Simulation summary

Within r²SCAN, scandium monosilicide (space group #141) is found to have a volume of the unit cell of 288.3 Å³ and a number of formula units Z of 8.
Within r²SCAN+rVV10, DyCsS2 (space group #194) is found to have a volume of the unit cell of 227.5 Å³ and a number of atoms in the cell of 8.